DFT results

r2SCAN+rVV10 predicts that tetragonal Ca2SSb2Sr2 (I4/mmm, #139) has a m_e* of 0.31 mₑ.
r2SCAN+rVV10 predicts that monoclinic CdGeI4 (C2/m, #12) has a m_e* of 0.56 mₑ.